Calculated properties

- orthorhombic Mo2W3Nb (Imma): DFT (r2SCAN) total magnetic moment 0.00 μB per formula unit
- CsTbZnO3 (Cmcm): DFT (r2SCAN) (remark: 4f moments left out) total magnetic moment 0.00 μB per formula unit
- tetragonal PbCaTeO6 (P4_2nm): r2SCAN+rVV10 total magnetic moment 0.00 μB per formula unit
- orthorhombic Mn3K2F9 (Cmmm): r2SCAN+U total magnetic moment 14.0 μB per formula unit